crystal  space group  theory  B/G  longitudinal sound velocity [km/s]  shear sound velocity [km/s]  Debye velocity [km/s]  Debye temperature TD [K]  κ_min [W/(m K)]
Mn3Cr3W2O16  P1  r²SCAN+U  1.82  6.13  3.46  3.84  512  1.4